Computed values

[r2SCAN] trigonal Ta3Mn7FeAl (space group P3m1): volume of the unit cell (Z = 1) = 162.6 Å³
[PBEsol] hexagonal W2MoCrN4 (space group P-6): volume of the unit cell = 226.2 Å³, number of atoms in the cell = 24
[PBEsol] orthorhombic PdSi2 (space group Pnnm): volume of the unit cell = 93.33 Å³, number of formula units Z = 2
[PBEsol] rhombohedral CsNa2InCl6 (space group R3): volume of the unit cell (hexagonal axes) = 850.5 Å³, number of formula units Z = 3
[r2SCAN] trigonal CuPdAsO6 (space group P-31c): volume of the unit cell = 179.1 Å³, number of formula units Z = 2
[r2SCAN] tetragonal NiPtAl4 (space group P4/mmm): volume of the unit cell (Z = 1) = 96.31 Å³
[HISS] trigonal Ca2Au3 (space group P-3m1): volume of the unit cell = 129.0 Å³, number of atoms in the cell = 5, volume per atom = 25.80 Å³
[SevenNet-0 (machine-learned potential)] tetragonal Ni2P (space group I4/mcm) (remark: doubtful): volume of the unit cell = 144.4 Å³, number of formula units Z = 4
[LDA] zinc-blende GaSb (space group F-43m): volume of the unit cell (Z = 4) = 222.2 Å³
[r2SCAN+U] EuCr2O4 (space group P2/c): volume of the unit cell (Z = 2) = 174.2 Å³
[rigid-ion Morse (force field)] CaSnO3 (space group P4/mbm): volume of the unit cell = 125.5 Å³, number of atoms in the cell = 10, volume per atom = 12.55 Å³
[r2SCAN] trigonal Ag2SnH6 (space group P-3m1): volume of the unit cell (9 atoms) = 122.4 Å³